{"compound": "ordered W0.5Mo0.5Se2", "space_group": "P-3m1, trigonal", "system": "vacancy on the Mo sublattice", "method": "r2SCAN+rVV10 with HSE06 band edges", "remark": "further charges may be stable", "acceptor level (0/-) above Ev [eV]": 0.33, "acceptor level (0/-) below Ec [eV]": 1.05, "transition level (-/4-) above Ev [eV]": 0.71, "transition level (-/4-) below Ec [eV]": 0.67}
{"compound": "amorphous CaMgSi2O6", "system": "Ti on Mg's site, mean over sites", "method": "HSE06 hybrid DFT", "remark": "this method failed its lab check; a learned potential made the glass; HSE06 spreads holes too much in silica", "double donor level (2+/+) above Ev [eV]": 2.57, "double donor level (2+/+) below Ec [eV]": 3.16, "donor level (+/0) above Ev [eV]": 4.40, "donor level (+/0) below Ec [eV]": 1.33, "acceptor level (0/-) above Ev [eV]": 5.23, "acceptor level (0/-) below Ec [eV]": 0.51}
{"compound": "clinopyroxene magnesium metagermanate", "space_group": "C2/c, monoclinic", "system": "Sb on the Ge site", "method": "HSE06 hybrid DFT", "donor level (+/0) above Ev [eV]": 3.19, "donor level (+/0) below Ec [eV]": 1.40, "acceptor level (0/-) above Ev [eV]": 3.58, "acceptor level (0/-) below Ec [eV]": 1.01}
{"compound": "Hf2ON2", "space_group": "P1", "system": "interstitial H", "method": "HSE06 hybrid DFT", "transition level (+/-) above Ev [eV]": 2.22, "transition level (+/-) below Ec [eV]": 0.94}